Calculated properties

formula; symmetry; theory; volume of the conventional unit cell [Å³]; number of atoms in the cell
cubic HfCa6O8; Fm-3m; revPBE0+SOC; 883.3; 60